Simulation summary

monoclinic O₂Zr [P2₁/c], Si_{Zr}-C_{O} pair / hybrid DFT (HSE06) (remark: the host may rearrange around C_O–Si_Zr(+6); C_O–Si_Zr(+6) may not be converged; shallow levels aren't counted) / highest charge state in which the defect is stable 6 e
α-SnO [P4/nmm], In on Sn's site next to K on Sn's site / hybrid DFT (HSE06) (remark: shallow levels aren't counted) / highest charge state in which the defect is stable 0 e / min. stable charge state -2 e
cassiterite (O₂Sn), V_{O}-Ta_{Sn} pair / hybrid DFT (HSE06) (remark: shallow levels aren't counted) / highest charge state in which the defect is stable 3 e / min. stable charge state 1 e
4H-CSi, Oᵢ-Ga_{Si} pair / hybrid DFT (HSE06) (remark: shallow levels aren't counted) / highest charge state in which the defect is stable 1 e / min. stable charge state -3 e
cubic MgO [Fm3̄m], Li_{Mg} defect / hybrid DFT (HSE06) (remark: shallow levels aren't counted) / highest charge state in which the defect is stable 1 e / min. stable charge state -1 e
hexagonal BN, C_{B}-Al_{B} pair / hybrid DFT (HSE06) (remark: shallow levels aren't counted) / highest charge state in which the defect is stable 1 e
diamond cubic Si [Fd3̄m], V_{Si} defect / hybrid DFT (HSE06) (remark: shallow levels aren't counted) / highest charge state in which the defect is stable 2 e
Cu2O [Pn-3m], Mg on Cu's site next to Na on Cu's site / hybrid DFT (HSE06) (remark: shallow levels aren't counted) / highest charge state in which the defect is stable 1 e
hexagonal GaN, O_{N}-O_{N} pair / hybrid DFT (HSE06) (remark: shallow levels aren't counted) / highest charge state in which the defect is stable 2 e / min. stable charge state 0 e
monoclinic GaInO₄Zn [P2/m], V_{Zn}-Al_{Ga} pair, an ordered alloy / hybrid DFT (HSE06) (remark: the host may rearrange around Al_Ga–v_Zn(+1); a lower state of Al_Ga–v_Zn(+1) may be missing; Al_Ga–v_Zn can rearrange into a lower defect; shallow levels aren't counted) / highest charge state in which the defect is stable 1 e
rutile GeO₂ [P4₂/mnm], V_{Ge}-Sb_{Ge} pair / hybrid DFT (HSE06) (remark: the host may rearrange around Sb_Ge–v_Ge(+3); a lower state of Sb_Ge–v_Ge(+3) may be missing; shallow levels aren't counted) / highest charge state in which the defect is stable 3 e
2H-MoS2 [P63/mmc], P on S's site next to Ti on Mo's site / hybrid DFT (HSE06) (remark: shallow levels aren't counted) / highest charge state in which the defect is stable -1 e
cubic Y2O3 [Ia-3], vacancy of Y next to interstitial H / hybrid DFT (HSE06) (remark: the host may rearrange around v_Y–H_i(+2); shallow levels aren't counted) / highest charge state in which the defect is stable 2 e
HfO₄Zr [Pc], Sc_{Hf}-Sc_{Hf} pair, an ordered alloy / hybrid DFT (HSE06) (remark: the host may rearrange around Sc_Hf–Sc_Hf(+1); shallow levels aren't counted) / highest charge state in which the defect is stable 1 e
α-quartz O₂Si, Naᵢ-S_{O} pair / hybrid DFT (HSE06) (remark: S_O–Na_i(+3) may not be converged; the host may rearrange around S_O–Na_i(+3); shallow levels aren't counted) / highest charge state in which the defect is stable 3 e